DFT results

r²SCAN+U predicts that VSbO3 (Pnma, no. 62) has a wavenumber of the lowest optical phonon at the Γ point of 91 cm-1.